Calculated properties

r²SCAN+U run on hexagonal Mg2V3O8 (P6_3mc) finished: effective DOS N_v (T = 300 K) = 1.4e+21 cm^-3, energy offset ΔE to the next same-spin valence band = 0.00 eV, depth of the opposite-spin valence-band top below the VBM = 1.66 eV
DFT (r2SCAN) run on NaYbMo2O8 (I-4) finished: effective DOS N_v (T = 300 K) = 1.8e+20 cm^-3, energy offset ΔE to the next same-spin valence band = 0.00 eV, depth of the opposite-spin valence-band top below the VBM = 0.06 eV
DFT (r2SCAN) run on monoclinic Rb2ScPu3O12 (C2) finished: effective DOS N_v (T = 300 K) = 6.5e+20 cm^-3, energy offset ΔE to the next same-spin valence band = 0.01 eV, depth of the opposite-spin valence-band top below the VBM = 0.69 eV